Calculated properties

According to Boltzmann equation in r2SCAN, In2 N21 P12 (No. 12) (temperature: 300) has a mean relative phonon linewidth at room temperature (BTE, r2SCAN) of 1.04 % and a fraction of the phonon thermal conductivity carried by interband tunneling at room temperature (r2SCAN BTE) of 10.55 %.